- Pt2SbS6 in C2/m: r2SCAN+rVV10 interband ε2 at 0.5 eV 6.3, interband ε2 at 0.75 eV 5.5, interband ε2 at 1 eV 4.5, interband ε2 at 1.25 eV 2.5, interband ε2 at 1.5 eV 2.8, interband ε2 at 2 eV 5.7
- D03 LaMg3: r²SCAN interband ε2 at 0.5 eV 2.9, interband ε2 at 0.75 eV 15, interband ε2 at 1 eV 26, interband ε2 at 1.25 eV 24, interband ε2 at 1.5 eV 20, interband ε2 at 2 eV 32
- dysprosium diselenide in P4/nmm: r²SCAN interband ε2 at 0.5 eV 2.2, interband ε2 at 0.75 eV 0.73, interband ε2 at 1 eV 0.50, interband ε2 at 1.25 eV 0.69, interband ε2 at 1.5 eV 0.89, interband ε2 at 2 eV 1.6
- YCuPH in P4/nmm: r²SCAN interband ε2 at 3 eV 11, interband ε2 at 5 eV 7.5
- BaY4S6 in Cmcm: r²SCAN interband ε2 at 3 eV 1.7, interband ε2 at 5 eV 6.3
- Ba2SrGa2 in Immm: r²SCAN interband ε2 at 3 eV 8.0, interband ε2 at 5 eV 4.5
- RhZr2Te4 in C2/m: r2SCAN+rVV10 interband ε2 at 0.5 eV 49, interband ε2 at 0.75 eV 38, interband ε2 at 1 eV 26, interband ε2 at 1.25 eV 21, interband ε2 at 1.5 eV 17, interband ε2 at 2 eV 12
- MnCoCuGa in F-43m: r²SCAN interband ε2 at 3 eV 8.1, interband ε2 at 5 eV 8.6